Task: estimate the r²SCAN+U result for NiSeO3 (space group Pnma, no. 62).
Answer: Ni-projected ⟨ω_ph⟩ 200 cm⁻¹, Se-projected ⟨ω_ph⟩ 266 cm⁻¹ and O-projected ⟨ω_ph⟩ 447 cm⁻¹

Q: What does hybrid DFT (HSE06) give for the (111) surface of vacancy-ordered double perovskite Cs2TeBr6 (space group Fm-3m) (ending in CsBr3 over Te, from the bulk band edges)?
A: The surface IP is 6.29 eV.

Task: estimate the r²SCAN+rVV10 result for VTi3Te8 (space group R-3m, no. 166).
Answer: 5p-projected electron count per Te site in the occupied bands 4.4 and centroid of the occupied Te 5p PDOS (E_F = 0) -2.66 eV

Task: estimate the r²SCAN+rVV10 result for the (010) surface of Zn5Te4S (space group Imm2) (ending in Zn over Te, Te, Zn and ZnS, from the bulk band edges).
Answer: surface IP 5.17 eV

Q: What does r²SCAN+rVV10 give for C12H8Br2O2S (space group C2/c, no. 15)?
A: The 2p-projected electron count per C site in the occupied bands is 2.8, the mean energy of the filled carbon 2p states measured from the valence band edge is -4.51 eV, the 1s-projected electron count per H site in the occupied bands is 0.7, the mean energy of the filled hydrogen 1s states measured from the valence band edge is -5.62 eV, the 2p-projected electron count per O site in the occupied bands is 4.8 and the mean energy of the filled oxygen 2p states measured from the valence band edge is -3.05 eV.

Task: estimate the DFT (r2SCAN) result for Mn3Al5 (space group P4/mmm).
Answer: mean atomic volume 14.2 Å^3/atom

Task: estimate the DFT (r2SCAN) result for AlRh6Ti5 (space group Immm, no. 71).
Answer: 3d-projected electron count per Ti site in the occupied bands 2.7, centroid of the occupied Ti 3d PDOS (E_F = 0) -2.46 eV, 4d-projected electron count per Rh site in the occupied bands 8.3, centroid of the occupied Rh 4d PDOS (E_F = 0) -3.29 eV, 3p-projected electron count per Al site in the occupied bands 2.3 and centroid of the occupied Al 3p PDOS (E_F = 0) -3.79 eV

Task: estimate the r²SCAN+rVV10 result for Ba2ScGaS5 (space group Cmc21).
Answer: EFG V_zz (Sc) 1.38 ×10²¹ V/m², (V_xx − V_yy)/V_zz at the Sc site 0.38, absolute value of the nuclear quadrupole coupling constant of scandium 7.36 MHz, highest ν_NQR(Sc) 1.55 MHz, EFG V_zz (Ga) -4.78 ×10²¹ V/m² and (V_xx − V_yy)/V_zz at the Ga site 0.55

Q: What does DFT (r2SCAN) give for SnS2 (space group I-42d, no. 122)?
A: The mean atomic volume is 28.8 Å^3/atom.

Task: estimate the DFT (r2SCAN) result for WZn2AgO6 (space group P1, no. 1).
Answer: shear modulus 41.3 GPa, Young's modulus E 108 GPa, Poisson coefficient 0.31, mass density 7.04 g/cc, bulk modulus under hydrostatic loading 69.7 GPa and universal anisotropy index (5G_V/G_R + K_V/K_R − 6) 2.5

Task: estimate the r²SCAN shifted to the HSE06 gap result for Cu2YTlF8 (space group I422, no. 97).
Answer: direct absorption edge (α = 1 μm⁻¹) 3.87 eV, theoretical offset of the absorption onset above the band gap 0.00 eV, direct absorption edge (α = 10 μm⁻¹) 3.90 eV, optical absorption coefficient for vertical transitions at a wavelength of 589 nm 0.00 per μm and theoretical maximum power conversion efficiency of a 0.5 μm thick solar cell from direct absorption 0.1 %

Task: estimate the r²SCAN with HSE06 band edges result for Ge on Zn's site in kesterite Cu2ZnGeS4 (space group I-4) (remark: further charges may be stable).
Answer: number of unpaired spins in charge state +2 0.00, number of unpaired spins in charge state +1 1 and number of unpaired spins in charge state 0 0.00